DFT results

[r²SCAN] Y₃VC₂N₂ (#194): cell volume V (Z = 2) = 213.9 Å³
[GGA-PBEsol] ordered Ba₀.₇₅Sr₀.₂₅C₂ (#5): cell volume V (24 atoms) = 517.4 Å³
[HSE] W (tungsten) (#139): volume of the unit cell = 32.37 Å³, number of atoms in the cell = 2, volume per atom = 16.19 Å³
[GGA-PBEsol] NiCu₂Sn₄ (#166): cell volume V (hexagonal axes, Z = 3) = 401.3 Å³, volume per atom = 19.11 Å³
[r²SCAN] Ba₂SrIn₂AsP₃ (#8): unit cell volume (18 atoms) = 519.7 Å³
[GGA-PBEsol] AsNbO₄ (#2): volume of the unit cell (Z = 4) = 322.4 Å³, volume per atom = 13.43 Å³
[SevenNet-0 (machine-learned potential)] CaAuBi (#186): cell volume V = 163.1 Å³, number of formula units Z = 2, volume per atom = 27.18 Å³
[vdW-DF3-opt1] YC₆ (#166): cell volume (hexagonal axes, Z = 3) = 214.2 Å³